NpBr2Cl3 in #44 by r²SCAN+rVV10 → E above hull 138 meV per atom, cohesive energy of the solid 3.53 eV atom⁻¹, crystal density 3.55 g/cm^3, formation energy E_f calculated with spin–orbit coupling (SOC) -1.579 eV atom⁻¹
Nb-Cr compound Nb6Cr7 in #166 by HSE06 hybrid DFT (remark: doubtful: it includes the strain energy of another functional's geometry) → formation energy from the elements 0.61 eV atom⁻¹
PtSb in P21/m by r2SCAN meta-GGA → lightness in the CIE L*a*b* color space 82, a* -1, b* (CIELAB color) 2, CIELAB chroma C* 2
Sc-Zn-Co-Ga compound ScZnCoGa in #216 by LAK → formation energy from the elements -0.14 eV atom⁻¹
L12 NbRu3 by PET-MAD-S 1.6 (machine-learned potential) → formation energy from the elements -0.14 eV atom⁻¹
Sr(NH2)2 in #141 by r2SCAN meta-GGA → E above hull 0.0 meV per atom, cohesive energy of the solid 3.60 eV atom⁻¹, crystal density 2.41 g/cm^3 [expt.: density = 2.45 g/cm³ (anatase type, pycnometry)]
Sr4Sn3O10 (strontium tin oxide) in #139 by SevenNet-0 (machine-learned potential) → formation energy from the elements -2.30 eV atom⁻¹
LN-type ZnSnO3, temperature: 300, bands: hse06, carriers: electrons, doping: 19 by AMSET (r²SCAN's bands fitted to HSE06's, with spin-orbit coupling) → AMSET electron drift mobility at T = 300 K 183 cm2/V·s, AMSET electron mobility along the second-best axis at 300 K 184 cm2/V·s, Fröhlich scattering fraction for electrons in the impurity-free crystal at 300 K 94 %, Fröhlich scattering rate for electrons in the pristine material at 300 K 37.1 per ps, AMSET carrier mobility at an n-type doping level of 10¹⁹ cm⁻³ and T = 300 K 172 cm2/V·s, electrical conductivity at an electron concentration of 10¹⁹ cm⁻³ and 300 K (AMSET) 276 S/cm [expt.: ZnSnO3 (phase not stated): electron mobility = 15 cm²/(V s) (film, 1e+20 carriers per cm³, Hall mobility, approximate value)]
Zr-V-W compound ZrV4W in #216 by r2SCAN meta-GGA → K0 192 GPa
Ba3Ge2Sb2 in Immm, 121Sb Mössbauer spectrum by r²SCAN+rVV10 → Sb Mössbauer shift δ (w.r.t. InSb) -0.01 mm/s, electric quadrupole interaction parameter eQV_zz for antimony -9.69 mm/s, main component Vzz of the EFG tensor at Sb 22.1 ×10²¹ V/m², Sb-site field-gradient asymmetry parameter 0.62
CdIn2SiAs4 in #121 by r²SCAN+rVV10 and r²SCAN → αe 0.082, conduction-band polaron binding energy 2.2 meV, electron polaron effective mass 0.049 mₑ, Fröhlich coupling constant α for holes 0.247, binding energy of the hole polaron 6.6 meV, average energy of the polar longitudinal-optic modes 27 meV
Ni-Ir compound Ni4Ir in #87 by r2SCAN meta-GGA → formation energy from the elements 0.01 eV atom⁻¹
Hf4Au2CN in #164 by r2SCAN meta-GGA → unscreened Drude plasma energy 3.39 eV, smallest principal Drude plasma energy ħω_p 1.99 eV, energy of the lowest-lying plasmon 14.54 eV, negative of the ratio of the real to the imaginary part of the permittivity at 633 nm 0.08, solar absorptance αs (opaque) 44 %, visible transmittance T_vis at a film thickness of 10 nm 35 %
CsCuMgTe2 (cesium copper magnesium telluride) in #119 by HSE06 hybrid DFT → calculated Eg^dir 2.76 eV, calculated SOC-corrected band gap 2.54 eV
ScAlO3 perovskite in #62 by r²SCAN+D4 → formation energy from the elements -3.63 eV atom⁻¹
La2CuZnSi2 (lanthanum copper zinc silicide) in #187 by HSE06 hybrid DFT → calculated band-gap energy 0.00 eV
Fe2Sb (iron antimonide) in #129 by r2SCAN meta-GGA → shear modulus G 45.9 GPa, Young's modulus E 118 GPa, Poisson's ratio σ 0.29, crystal density 7.93 g/cm^3, K 92.8 GPa, universal anisotropy index A^U 0.13
VP2S6 in #146, isolated sheet, layer count 2 by r²SCAN+D3(BJ) → cleavage energy 0.32 J/m²
Ta4GeSiC2 in P-6m2 by r2SCAN meta-GGA → main component Vzz of the EFG tensor at Ge -11.1 ×10²¹ V/m², Ge-site field-gradient asymmetry parameter 0.00, modulus of the germanium nuclear quadrupole coupling e²Qq/h 52.7 MHz, highest-frequency Ge NQR line 8.78 MHz, main component Vzz of the EFG tensor at Si -4.25 ×10²¹ V/m², Si-site field-gradient asymmetry parameter 0.00
Ba6S5 (barium sulfide) in #12 by r²SCAN+rVV10 → interstitial electron count per f.u. 0.42
Bi2O2Se in #139 by CAM-B3LYP → calculated largest energy gap near the Fermi level 3.660 eV, calculated energy of the lowest unoccupied state relative to the highest occupied state 3.660 eV
NiPdO2 in I4122 by PET-OMAD-S (machine-learned potential) → transverse sound velocity vt of the polycrystalline aggregate 2.434 km s⁻¹, elastic-constant Debye temperature TD 369.2 K
TiNbWZn in P4mm by r2SCAN meta-GGA → mean net atomic charge of Ti from Bader analysis 1.21 e, mean net atomic charge of Nb from Bader analysis 0.64 e, mean net atomic charge of W from Bader analysis -1.04 e, mean net atomic charge of Zn from Bader analysis -0.81 e
InAsO4 in #62, 300 K by r2SCAN meta-GGA → cubic-to-harmonic force ratio in percent at classical thermal displacements 15, percentage share of four-phonon interactions in the scattering of heat-conducting phonons 8, percentage of lattice thermal conductivity from wave-like tunnelling 7
Ge4As2Te7 in #166 by r²SCAN+SOC (remark: The undoped crystal's own electrons and holes change the coefficient by 10 μV/K or more up to 10¹⁸ per cm³ at 300 K, up to 10¹⁹ at 600 K and up to 10²⁰ at 900 K, and the second set's often at heavier doping and lower temperature too. Those values hang on the gap, and on giving electrons and holes the same relaxation time. r2SCAN can close a real gap) → intrinsic carrier concentration at 300 K 2.4e+18 cm^-3, intrinsic carrier concentration at 600 K 1.5e+19 cm^-3, intrinsic carrier concentration at 900 K 5.3e+19 cm^-3
Zr3SSeTe4 in #156, biaxial ε∥ = +1%, (0001) plane by DFT-LDA → mean atomic volume 26.4 Å³/atom
Li2CdI4 (lithium cadmium iodide) in #121 by r²SCAN+rVV10 → K0 14 GPa
Be5Te3Se2 in #5 by r2SCAN meta-GGA → mean atomic volume 20.4 Å³/atom
Co-Pd-Ni compound Co2PdNi in #187 by r²SCAN+SOC → magnetic moment per atom 1.21 μ_B/atom
Ti-Pd compound Ti2Pd3 in #63 by r2SCAN meta-GGA → frequency of the highest phonon mode 285 cm-1, DOS-weighted average phonon frequency ωav 154 cm-1, Debye temperature θD from the average phonon frequency 296 K, largest gap in the phonon spectrum 0 cm-1, zero-point energy (ZPE) 28.7 meV per atom, cV(298 K) 0.285 J/(g K)
Ta-W compound Ta4W3 in #8 by r2SCAN meta-GGA → ρλ along the worst axis 12.1 ×10⁻¹⁶ Ω m²
BeB2C2 in #59 by r2SCAN meta-GGA → crystal density 2.33 g/cm^3, cohesive energy of the solid 6.43 eV atom⁻¹